Computed values

PET-OMAD-S (machine-learned potential) run on CdZn3Se3Te (space group Imm2, orthorhombic) finished: unit-cell volume = 804.6 Å³, number of formula units Z = 4
r2SCAN run on Sc2MnGe2 (space group C2/m, monoclinic) finished: unit-cell volume = 363.0 Å³, number of formula units Z = 4, volume per atom = 18.15 Å³
HISS run on DyZnSi (space group P-6m2, hexagonal) finished: unit-cell volume (Z = 1) = 58.84 Å³
r2SCANh run on BaBi2O6 (space group Pmma, orthorhombic) finished: unit-cell volume (18 atoms) = 287.1 Å³
HSE06 run on MgNiGe2O6 (space group R3) finished: unit-cell volume (hexagonal axes, Z = 3) = 288.9 Å³, volume per atom = 9.630 Å³
r2SCAN run on HfTi5N6 (space group C2/m, monoclinic) finished: unit-cell volume (24 atoms) = 237.1 Å³, volume per atom = 9.880 Å³
MACE-MPA-0 (machine-learned potential) run on Ru2Cu7PtAl4 (space group Amm2, orthorhombic) finished: unit-cell volume (Z = 2) = 375.4 Å³, volume per atom = 13.41 Å³
r2SCAN+rVV10 run on Ba2YScTe5 (space group Cmc2_1, orthorhombic) finished: unit-cell volume = 1282 Å³, number of atoms in the cell = 36
r2SCAN run on BaBiSbB2O7 (space group R3) finished: unit-cell volume (hexagonal axes) = 510.5 Å³, number of atoms in the cell = 36
rev-vdW-DF2 run on SbTaSe4 (space group P-6m2, hexagonal) finished: unit-cell volume (6 atoms) = 148.6 Å³, volume per atom = 24.77 Å³
r2SCAN run on ordered YInSe0.5S2.5 (space group P1, triclinic) finished: unit-cell volume = 245.4 Å³, number of atoms in the cell = 10, volume per atom = 24.54 Å³
HSE06 run on LaAsO4 (space group I41/amd) finished: unit-cell volume = 358.7 Å³, number of atoms in the cell = 24
PBEsol run on MnCoAs (space group Pmm2, orthorhombic) finished: unit-cell volume = 74.17 Å³, number of atoms in the cell = 6
PBEsol run on CsRbNa2SeS (space group C2) (remark: doubtful: it relaxed to a cell whose proportions differ from the given one's by over 8%) finished: unit-cell volume = 719.2 Å³, number of formula units Z = 4
PET-OMat-S (machine-learned potential) run on Mg5S3Se2 (space group R3m, rhombohedral) finished: unit-cell volume (hexagonal axes) = 738.0 Å³, number of formula units Z = 3
r2SCAN run on tetragonal PbTiO3 finished: unit-cell volume (Z = 1) = 65.17 Å³, volume per atom = 13.03 Å³